cubic TaVRuAl [F-43m]; r²SCAN; Ta 5d partial density of states at the Fermi level per eV per Ta atom: 0.054; V 3d partial density of states at the Fermi level per eV per V atom: 0.054; Ru 4d partial density of states at the Fermi level per eV per Ru atom: 0.013; Al 3p partial density of states at the Fermi level per eV per Al atom: 0.007